Calculated properties

formula, space group, case, functional, result
MgZn2Se3, Cc, -, HSE06, ΔE_f -1.0 eV atom⁻¹
Tb4Mg3Co2, P2/m, -, r2SCAN, shortest Co–Co distance 2.32 Å; d_NN(Tb–Co) 2.72 Å; d_NN(Mg–Co) 3.08 Å; shortest Mg–Mg distance 3.13 Å
Sr2PuCl8, C2/m, -, r²SCAN+U, avg. Bader charge (Sr) 1.67 e; avg. Bader charge (Pu) 2.32 e; avg. Bader charge (Cl) -0.71 e
Ba2ZnSb2, Cmc21, temp. 300 K, r²SCAN+rVV10, phonon frequency below which 50% of the heat is carried for a grain size of 100 nm 34 cm-1; phonon frequency below which 90% of the heat is carried for a grain size of 100 nm 93 cm-1